{"compound": "CuNiV4O12", "space_group": "C2", "method": "r2SCAN, quasi-harmonic to first order", "r²SCAN orientation-averaged coefficient of linear thermal expansion at 300 K [ppm/°C]": 4.0, "r2SCAN average linear TEC in the range 300–1000 K [ppm/°C]": 5.1, "average Grüneisen parameter at 300 K (r2SCAN)": 0.37, "r2SCAN thermal pressure coefficient at 300 K [MPa/K]": 0.85}